Calculated properties

Within r2SCAN+rVV10, CaTeBrF in P4/nmm is found to have a formation energy of -2.46 eV atom⁻¹.